- PdAuGe$_{2}$ [P$\bar{3}$m1]: r²SCAN formation energy -0.12 eV/atom